Computed values

Q: What does DFT-r2SCAN give for tetragonal BaAl2Zn2 (I4/mmm)?
A: The unit cell volume (10 atoms) is 222.3 Å³.